AMSET (r2SCAN's bands fitted to HSE06's, with spin-orbit coupling) gives cesium bismuth bromide perovskite (temperature: 300, bands: hse06, carriers: holes, doping: 19) an AMSET thermopower at 300 K for 10¹⁹ cm⁻³ hole doping of 413 uV/K.